When Ga3P2Sb (space group #8) is calculated with hybrid DFT (HSE06), the unit cell volume is 552.8 Å³ and the number of formula units Z is 4.
When BAl3P3As (space group #6) is calculated with GFN1-xTB (tight binding), the unit cell volume is 152.4 Å³, the number of formula units Z is 1 and the volume per atom is 19.05 Å³.
When C2ClNO (space group #2) is calculated with PET-OMAD-S+D3(BJ) (machine-learned potential), the conventional cell volume (Z = 2) is 171.1 Å³ and the volume per atom is 17.11 Å³.
We ran r2SCAN+rVV10 on In2AlAsSe3 (space group Cm) and found that its unit cell volume is 390.3 Å³, its number of atoms in the cell is 14 and its volume per atom is 27.88 Å³.